{"formula": "Ag1 Cu2", "sg": "P6_3/mmc, no. 194", "xc": "PET-OMAD-S (machine-learned potential)", "remark": "without LO-TO splitting", "top zone-centre optical mode [cm^-1]": 235}
{"formula": "Co2 Ni1 Pa1", "sg": "P4/mmm, no. 123", "xc": "r2SCAN", "bare plasma frequency ω_pl [eV]": 4.08, "rms electron group velocity at E_F [×10⁵ m/s]": 3.73, "bulk resistivity × electron mean free path [×10⁻¹⁶ Ω m²]": 14.6, "lowest Drude plasma frequency [eV]": 3.92, "Drude plasma energy (maximum over directions) [eV]": 4.16, "product of resistivity and electron mean free path along the most favourable axis [×10⁻¹⁶ Ω m²]": 14.2}
{"formula": "In1 O6 Sb1 Zn2", "sg": "R3, no. 146", "case": "at 600 K", "xc": "r2SCAN", "intragranular κ_lat along the a axis (grain size 100 nm) [W/m-K]": 2.3, "lattice thermal conductivity along the b axis within a single 100 nm grain [W/m-K]": 2.3, "lattice thermal conductivity κ_L of an individual 100 nm crystallite along the c axis [W/m-K]": 2.2}
{"formula": "Ag2 Ge1 Si1 Te4", "sg": "Fmm2, no. 42", "xc": "HSE06+SOC", "S_a (undoped, 300 K) [μV/K]": -45, "S_a (undoped, 600 K) [μV/K]": -33, "S_a (undoped, 900 K) [μV/K]": -38, "thermopower S (undoped, b direction, 300 K) [μV/K]": -512, "thermopower S (undoped, b direction, 600 K) [μV/K]": -254, "thermopower S (undoped, b direction, 900 K) [μV/K]": -150}
{"formula": "Ga0.35Sc0.65TaO4", "sg": "P2/c", "case": "random alloy", "xc": "HSE06", "conduction band edge near k = (0.12, 0, 0.36) relative to the VBM [eV]": 5.58, "conduction band edge near k = (0.29, 0.49, 0.35) relative to the VBM [eV]": 5.84, "conduction band edge near k = (0.05, 0.5, 0.34) relative to the VBM [eV]": 5.89, "conduction band edge near k = (0.36, 0, −0.39) relative to the VBM [eV]": 5.95, "conduction band edge near k = (0.3, 0, 0.18) relative to the VBM [eV]": 5.98, "energy gap to the conduction band edge at the zone-boundary point k = (0, 0.5, 0) [eV]": 6.06}
{"formula": "Au8 Ga2 Si1", "sg": "C2/m, no. 12", "xc": "r2SCAN", "atomic volume [Å3/atom]": 18.0}
{"formula": "Mo1 Zr1", "sg": "P4/nmm, no. 129", "xc": "r2SCAN", "electron count per formula unit in the interstitial region": 0.02}
{"formula": "O4 Pm1 Pr1", "sg": "Cm, no. 8", "xc": "r2SCAN", "electron effective mass at 13° from c* [m_e]": 2.2, "m_e* perpendicular to that axis [m_e]": 0.72}